Simulation summary

r²SCAN gives CaO2SrTe2Zn2 (#156) a net magnetization of 0.00 μB per atom.

r²SCAN+rVV10 gives C7H19Cl2CuN3 (#2) a net magnetization of 0.00 μB per atom.

r²SCAN predicts that Co2Pd2Pt3 (#12) (magnetic ordering: ferromagnetic) has a net magnetization of 0.82 μB per atom.

r²SCAN predicts that PuS8Ta4 (#12) has a net magnetization of 0.00 μB per atom.

HSE predicts that Co2FePd5 (#65) has a net magnetization of 1.17 μB per atom.

HSE gives Sm2ZnAl (P4/mmm) (on the lattice of Sm2ZnIn) (remark: doubtful: a control may not isolate what it is meant to, or may not be quite as described) a net magnetization of 2.82 μB per atom.

r²SCAN+U+rVV10 predicts that CuMnCl6 (C2/m) has a net magnetization of 0.25 μB per atom.

r²SCAN+rVV10 predicts that AsGe2Si (#166) has a net magnetization of 0.00 μB per atom.

r²SCAN predicts that FeHfMnTi (#216) has a net magnetization of 0.72 μB per atom.

r²SCAN+rVV10 gives Cs3Re2OCl10 (I4/mmm) a net magnetization of 0.00 μB per atom.

GGA-PBEsol gives H4LiPd3 (#55) a net magnetization of 0.00 μB per atom.

r²SCAN+U+rVV10 predicts that Br4CrNa2 (#12) has a net magnetization of 0.00 μB per atom.

r²SCAN gives GeMg4S2 (#227) a net magnetization of 0.00 μB per atom.

GGA-PBEsol gives BaRu3Zr2 (#123) a net magnetization of 0.00 μB per atom.

r²SCAN gives Ge5Pt5Ta4 (#82) a net magnetization of 0.00 μB per atom.

r²SCAN predicts that KO7Si2Ta (#100) has a net magnetization of 0.00 μB per atom.

r²SCAN gives In3O3Sc (#162) a net magnetization of 0.00 μB per atom.

r²SCAN predicts that the (100) Al2Fe3 surface (#43) (film thickness 4.3 Å) (remark: doubtful: the cell's symmetry or starting geometry may have kept it from a lower structure) has a net magnetization of 1.55 μB per atom.

GGA-PBEsol gives Ba2FeTaO6 (barium iron tantalate) (#225) (remark: not the ground state) a net magnetization of 0.50 μB per atom.

r²SCAN+rVV10 gives the (10-10) Ni3Pt surface (#166) (film thickness 6.0 Å) a net magnetization of 0.74 μB per atom.

DFT-LDA predicts that La2Ni3MnGe4 (P-4m2) has a net magnetization of 0.25 μB per atom.

r²SCAN gives Ca4IrO32V8Zr3 (#5) (remark: the magnetic order is undecided) a net magnetization of 0.02 μB per atom.

r²SCAN+rVV10 predicts that La3PN5 (I4/mcm) has a net magnetization of 0.11 μB per atom.

r²SCAN gives berthierite (FeSb2S4) (Pnma) a net magnetization of 0.00 μB per atom.